Calculated properties

Within r²SCAN+U+rVV10, NpCu3Tl2F12 (R-3m, No. 166) is found to have an electrons per atom (filled shells, Np 6d) of 1.2, a band centre from the valence band top (filled shells, Np 6d) of -5.30 eV, an electrons per atom (filled shells, Np 5f) of 3.7, a band centre from the valence band top (filled shells, Np 5f) of -0.83 eV, an electrons per atom (filled shells, F 2p) of 5.6 and a band centre from the valence band top (filled shells, F 2p) of -4.63 eV.
Within r²SCAN, Ba2NH (R-3m) is found to have an electrons per atom (filled shells, Ba 5p) of 6.0, a band centre from the valence band top (filled shells, Ba 5p) of -12.55 eV, an electrons per atom (filled shells, N 2p) of 4.7, a band centre from the valence band top (filled shells, N 2p) of -0.49 eV, an electrons per atom (filled shells, H 1s) of 1.6 and a band centre from the valence band top (filled shells, H 1s) of -2.74 eV.